Simulation summary

Compound; Symmetry; Functional; Result
VNpCsCl6; P312; hybrid DFT (HSE06); "max abs(m) in Np atomic spheres 3.69 μB; max abs(m) in V atomic spheres 2.50 μB"
C12H16Cl2CuN4O8; P-1; hybrid DFT (HSE06); max abs(m) in Cu atomic spheres 0.71 μB
V2LiK3F9; C2/m; hybrid DFT (HSE06); max abs(m) in V atomic spheres 1.87 μB
Ba3Mn2TaO9; C2/m; hybrid DFT (HSE06); "max abs(m) in Mn atomic spheres 3.11 μB; max abs(m) in O atomic spheres 0.18 μB"
Cu4Ge3SiO12; Pmm2; hybrid DFT (HSE06); max abs(m) in Cu atomic spheres 0.77 μB
NiO2F; P-1; hybrid DFT (HSE06); "max abs(m) in Ni atomic spheres 1.47 μB; max abs(m) in O atomic spheres 0.53 μB"
Ca2CoTiO6; P21/c; hybrid DFT (HSE06); max abs(m) in Co atomic spheres 0.97 μB
CeCs3F6; Fm-3m; hybrid DFT (HSE06); max abs(m) in Ce atomic spheres 0.93 μB
Ni3P4O14; P21/c; hybrid DFT (HSE06); max abs(m) in Ni atomic spheres 1.70 μB
Ce3O4Te; P4/mmm; hybrid DFT (HSE06); max abs(m) in Ce atomic spheres 0.88 μB
Mn8O13F3; P1; hybrid DFT (HSE06); "max abs(m) in Mn atomic spheres 3.35 μB; max abs(m) in O atomic spheres 0.11 μB"
Ni2CaO4; C2/m; hybrid DFT (HSE06); "max abs(m) in Ni atomic spheres 0.92 μB; max abs(m) in O atomic spheres 0.12 μB"
Ga2FeTeO8; Cmmm; hybrid DFT (HSE06); max abs(m) in Fe atomic spheres 3.45 μB
K3Na8Fe(NO3)2(SO4)6·6H2O; R-3; hybrid DFT (HSE06); max abs(m) in Fe atomic spheres 4.09 μB
BaAgFeF7; Cc; hybrid DFT (HSE06); "max abs(m) in Fe atomic spheres 4.07 μB; max abs(m) in Ag atomic spheres 0.61 μB; max abs(m) in F atomic spheres 0.12 μB"
FeVP2O8; P21/m; hybrid DFT (HSE06); "max abs(m) in Fe atomic spheres 4.01 μB; max abs(m) in V atomic spheres 1.50 μB"